NaSbSe2 in C2/c
functional: r2SCAN+rVV10
antimony 5s occupation number per atom: 1.8
centroid of the occupied Sb 5s PDOS (E_VBM = 0): -8.81 eV
antimony 5p occupation number per atom: 2.5
selenium 4p occupation number per atom: 4.7
centroid of the occupied Se 4p PDOS (E_VBM = 0): -2.59 eV

sulvanite Cu3NbSe4, temperature: 600, bands: hse06, carriers: holes, doping: 19
functional: r2SCAN's bands fitted to HSE06's (with spin-orbit coupling)
HSE06+SOC band gap of the bands used: 2.13 eV

Tl3Bi2MnSe6 in C2/m
functional: r2SCAN+rVV10
electric field gradient Vzz at Bi: 0.51 ×10²¹ V/m²
EFG asymmetry parameter η at the Bi site: 0.07
absolute value of eQV_zz/h at the bismuth nucleus: 5.24 MHz
highest Bi NQR frequency: 0.873 MHz
electric field gradient Vzz at Mn: 0.58 ×10²¹ V/m²
EFG asymmetry parameter η at the Mn site: 0.07

W3MoSe4S4 in P-6m2
functional: r2SCAN+rVV10
effective mass of electrons: 0.64 m₀

RbLa2C6O6N6Cl in P63/m
functional: DFT-r2SCAN
convex hull distance ΔE_hull: 11 meV per atom
cohesive energy (E_coh): 6.02 eV per atom
ρ_calc: 3.69 g/cm³

Bi3B5O12 in Pnma, nitrogen on the oxygen site (NO), 4c site (0.28, 0.25, 0.55), most favorable growth conditions for this defect
functional: r2SCAN+rVV10 with HSE06 band edges
formation energy at the VBM for charge state +3: 0.64 eV
formation energy at the VBM for charge state +2: 0.81 eV
formation energy at the VBM for charge state +1: 2.07 eV
formation energy at the VBM for charge state 0: 3.47 eV
formation energy at the VBM for charge state -1: 4.79 eV

ZrCo4Si2 in P42/mnm
functional: DFT-r2SCAN
minimum Co–Si interatomic distance: 2.30 angstrom
minimum Zr–Si interatomic distance: 2.77 angstrom

Ba2In5P5 in Pnma
functional: r2SCAN+rVV10
band-gap shift per unit pressure: -6.2 meV/GPa
calculated derivative of the band gap with respect to ln V: 0.33 eV
calculated aV (lowest direct gap): 0.33 eV
bulk modulus: 52.6 GPa

MgAs4 in P41212, 600 K
functional: DFT-r2SCAN
lattice thermal conductivity along the a axis within a single 100 nm grain: 1.2 W m⁻¹ K⁻¹
lattice thermal conductivity κL of an individual 100 nm crystallite along the b axis: 1.2 W m⁻¹ K⁻¹
intragrain lattice thermal conductivity along c for a grain size of 100 nm: 1.1 W m⁻¹ K⁻¹

Mn2Ge (10-10) surface in P63/mmc, outermost layer a half layer of MnGe, subsurface MnGe and 2 Mn
functional: DFT-r2SCAN
workfunction: 4.11 eV

ZnAl6SnN8 in P-42m
functional: DFT-PBEsol
remark: doubtful
orientationally averaged effective hole mass (harmonic average): 1.089 m₀

YFe2Si2 in I4/mmm
functional: DFT-r2SCAN
Curie temperature TC: 989 K
mean-field transition temperature TMF: 1610 K
Weiss temperature: 1610 K
magnon bandwidth W: 711 meV

Sn3Ge4 (100) surface in C2/m, 14.1 Å thick hydrogen-passivated film
functional: HISS
calculated band-gap energy: 0.75 eV

GeBi4STe6 in P-3m1
functional: r2SCAN+SOC
remark: doubtful: it includes the strain energy of another functional's geometry
enthalpy of formation: -0.18 eV per atom

YSbI6 in C2
functional: r2SCAN+rVV10
V/N: 42.1 Å^3/atom

Cs2Se3 in Cmc21, holes in the valence band
functional: HSE06 + SOC
900 K Seebeck coefficient when doped to 1e+18 carriers per cubic centimeter: 770 μV/K
900 K Seebeck coefficient when doped to 1e+19 carriers per cubic centimeter: 577 μV/K
900 K Seebeck coefficient when doped to 1e+20 carriers per cubic centimeter: 379 μV/K
900 K Seebeck coefficient when doped to 1e+21 carriers per cubic centimeter: 178 μV/K

MgHf2In5 in Pbam
functional: DFT-r2SCAN
hafnium 5d occupation number per atom: 3.3
barycentre of the filled part of the Hf 5d band referenced to the Fermi energy: -2.36 eV
indium 5s occupation number per atom: 1.1
barycentre of the filled part of the In 5s band referenced to the Fermi energy: -6.30 eV
indium 5p occupation number per atom: 2.2
barycentre of the filled part of the In 5p band referenced to the Fermi energy: -3.82 eV

Hf2ZrCN2 in I4/mmm
functional: DFT-HSE06
mean density of states in a window of roughly ±0.2 eV centred on EF: 0.199 states/eV per atom

Fm-3m ZrN(100) on I4/mmm CaO2(001)
functional: r2SCAN+rVV10 with HSE06 band edges
remark: this method failed a lab check: a barrier's change between two metals on one substrate
n-type SBH: 4.43 eV
p-type SBH: 0.68 eV

Sc2Se2Te in R-3m
functional: DFT (LDA)
enthalpy of formation: -1.55 eV per atom

largely disordered Y3Ru–a-HfO2 interface, interfacial oxygen 7 nm⁻²
functional: r2SCAN with HSE06 band edges
remark: a learned potential made the glass; doubtful
p-type SBH: 4.695 eV

Hf(0001) [P63/mmc] covered by LaMg(111) [Pm-3m]
functional: r2SCAN+rVV10
work of separation: 2.35 J/m^2
d_min (film–substrate): 3.11 angstrom
work function difference (LaMg minus Hf): -2.20 eV

Ni5SbTe2 in I4/mmm
functional: r2SCAN+rVV10
interband part of Im ε(ω) at a photon energy of 0.5 eV: 28
interband part of Im ε(ω) at a photon energy of 0.75 eV: 35
interband part of Im ε(ω) at a photon energy of 1 eV: 29
interband part of Im ε(ω) at a photon energy of 1.25 eV: 30
interband part of Im ε(ω) at a photon energy of 1.5 eV: 29
interband part of Im ε(ω) at a photon energy of 2 eV: 15

La4Pd3Bi8 in P-4m2
functional: r2SCAN+rVV10
ρλ along the worst axis: 101 ×10⁻¹⁶ Ω m²

CoTe6O13 in P-1, at 300 K
functional: r2SCAN+U
lattice thermal conductivity (kL): 1.6 W m⁻¹ K⁻¹
κ_lat without phonon-isotope scattering: 1.6 W m⁻¹ K⁻¹
lattice thermal conductivity at a grain size of 100 nm: 1.3 W m⁻¹ K⁻¹
phononic thermal diffusivity: 0.68 mm²/s
isochoric heat capacity per unit volume: 2.29 MJ/(m³ K)
specific-heat-weighted anharmonic phonon linewidth in percent of frequency: 3.7

SrSe(100) [Fm-3m] covered by W5Si3(100) [I4/mcm]
functional: r2SCAN+rVV10
d_min (film–substrate): 2.59 angstrom
dipole potential step across the interface: 1.23 eV

CaWO4 in I41/a, N on O's site
functional: r2SCAN with HSE06 band edges
(-/0) acceptor level above the valence band: 2.28 eV
(-/0) acceptor level below the conduction band: 3.40 eV

Sc2Rh5AgB2 in P4/mbm
functional: DFT-r2SCAN
interband part of Im ε(ω) at a photon energy of 3 eV: 14
interband part of Im ε(ω) at a photon energy of 5 eV: 10

Ti2CuH2 in I4/mmm
functional: DFT-r2SCAN
unscreened Drude plasma energy: 3.04 eV
smallest eigenvalue of the unscreened plasma frequency tensor: 2.17 eV
lowest-energy plasmon: 13.18 eV
LSPR quality factor −ε′/ε″ (λ = 633 nm): 0.06
solar energy absorption of an opaque layer: 47 %
visible light transmittance of a 10 nm film: 32 %

BaMg4In2 in P42/mnm
functional: DFT-r2SCAN
barium 5d density of states at the Fermi energy per eV per barium atom: 0.83
indium 5s density of states at the Fermi energy per eV per indium atom: 0.052
indium 5p density of states at the Fermi energy per eV per indium atom: 1.10

RuIrP in F-43m
functional: DFT-r2SCAN
⟨q_Bader⟩(Ru): 0.19 e
⟨q_Bader⟩(Ir): -0.28 e
⟨q_Bader⟩(P): 0.09 e

BiRuO4 (110) surface in C2/c, outermost layer O, subsurface Bi, from the bulk band edges
functional: DFT-r2SCAN
E_vac − E_VBM: 5.43 eV